## Sr3IrZn2 in Pnma, #62
r²SCAN results
d_NN(Ir–Zn): 2.52 Å
d_NN(Sr–Ir): 3.11 Å
d_NN(Sr–Zn): 3.13 Å

## BaSr15 in P4/mmm, #123
r²SCAN results
closest Sr–Sr contact distance: 4.32 Å
d_NN(Ba–Sr): 4.33 Å

## Ba3CaFe2O9 in P63/mmc, #194
r²SCAN+U results
d_NN(Fe–O): 1.79 Å
d_NN(Ca–O): 2.25 Å
d_NN(Ba–O): 2.90 Å

## Sc4RhIr in C2/c
r²SCAN results
d_NN(Sc–Rh): 2.63 Å
d_NN(Sc–Ir): 2.67 Å

## Ta2Co2GaSb in I-42d
r²SCAN results
d_NN(Ta–Co): 2.47 Å
d_NN(Co–Ga): 2.51 Å
d_NN(Co–Sb): 2.51 Å

## Ca2[B3O3(OH)6](OH)·3H2O in P-1
r²SCAN results
d_NN(H–O): 0.97 Å
d_NN(B–O): 1.45 Å
d_NN(Ca–O): 2.38 Å

## Y2Pd3CuSi4 in P-4m2, #115
r²SCAN results
d_NN(Pd–Si): 2.41 Å
d_NN(Cu–Si): 2.43 Å
d_NN(Y–Si): 3.12 Å

## CsTmMnBr6 in P312, #149
r²SCAN+U+rVV10 results
d_NN(Mn–Br): 2.70 Å
d_NN(Tm–Br): 2.75 Å
d_NN(Cs–Br): 3.56 Å

## Ti5Ir6Cu in Immm, #71
r²SCAN results
d_NN(Ti–Ir): 2.60 Å
d_NN(Ir–Cu): 2.74 Å

## Co2Ni5Pd in Immm, #71
r²SCAN results
d_NN(Co–Ni): 2.36 Å
closest Pd–Pd contact distance: 2.50 Å

## suolunite (Ca2Si2O5(OH)2·H2O) in Fdd2, #43
r²SCAN results
d_NN(H–O): 0.99 Å
d_NN(Si–O): 1.59 Å
d_NN(Ca–O): 2.29 Å

## CuPO3F·2H2O in P21/c, #14
r²SCAN+rVV10 results
d_NN(H–O): 0.98 Å
d_NN(P–O): 1.50 Å
d_NN(P–F): 1.57 Å
d_NN(Cu–O): 1.90 Å

## Ba3La3YSe8 in R-3m, #166
r²SCAN+rVV10 results
d_NN(Y–Se): 2.91 Å
d_NN(La–Se): 3.03 Å
d_NN(Ba–Se): 3.23 Å

## YCu5S4 in Immm
r²SCAN results
d_NN(Cu–S): 2.32 Å
d_NN(Y–S): 2.71 Å

## Ca8Mn6Ti2O23 in Pmm2, #25
r²SCAN+U results
d_NN(Ti–O): 1.75 Å
d_NN(Mn–O): 1.81 Å
d_NN(Ca–O): 2.48 Å

## CsMgScI6 in P312, #149
r²SCAN+rVV10 results
d_NN(Sc–I): 2.89 Å
d_NN(Mg–I): 2.91 Å
d_NN(Cs–I): 3.78 Å

## Y2Ag2NpS6 in C2/m
r²SCAN results
d_NN(Ag–S): 2.51 Å
d_NN(Np–S): 2.69 Å
d_NN(Y–S): 2.74 Å

## Nb2WTe6 in C2/m, #12
r²SCAN+rVV10 results
d_NN(Nb–Te): 2.65 Å
d_NN(W–Te): 2.80 Å

## CsYI4 in C2/c
r²SCAN+rVV10 results
d_NN(Y–I): 2.95 Å
d_NN(Cs–I): 3.72 Å

## Ti2NbRu in P4/mmm, #123
r²SCAN results
d_NN(Ti–Ru): 2.65 Å
d_NN(Ti–Nb): 2.86 Å

## YPt7Sb2 in I4/mmm, #139
r²SCAN results
d_NN(Pt–Sb): 2.68 Å
d_NN(Y–Pt): 2.85 Å

## KYZnSe3 in Cmcm
r²SCAN+rVV10 results
d_NN(Zn–Se): 2.42 Å
d_NN(Y–Se): 2.86 Å
d_NN(K–Se): 3.31 Å

## Ni2BiS in I-42d, #122
r²SCAN results
d_NN(Ni–S): 2.10 Å
d_NN(Ni–Bi): 2.71 Å

## CsMn2SnCl8 in P-3, #147
r²SCAN+U+rVV10 results
d_NN(Mn–Cl): 2.29 Å
d_NN(Sn–Cl): 2.62 Å
d_NN(Cs–Cl): 3.72 Å